Simulation summary

At the LDA (VWN) level, Kr (Im-3m) (remark: doubtful: it includes the strain energy of another functional's geometry) shows a structural energy difference ΔE relative to the hcp phase of 0.49 meV per atom.